compound	space group	case	functional	remark	result
Al2GeO5	Pmmn	-	hybrid DFT (HSE06)	-	ΔEf -2.59 eV/atom
Zn3Pd2Mg4	P-3m1	-	DFT (r2SCAN)	-	spectral width of the hyperbolic regime 0.00 eV; mean interband ε″ (800–2500 nm) 24
TiIn2O5	Cmcm	-	DFT (r2SCAN)	-	stiffness matrix element C44 60.7 GPa; stiffness matrix element C55 72.9 GPa; stiffness matrix element C66 26.4 GPa
Pd3CaBa2O6	Fmmm	Ba-site K (K_Ba), 8h position, fractional coordinates 0, 0.23, 0, optimal growth conditions for forming this defect	r²SCAN with HSE06 band edges	further charges may be stable	formation energy (charge -1, Fermi level at VBM) 1.16 eV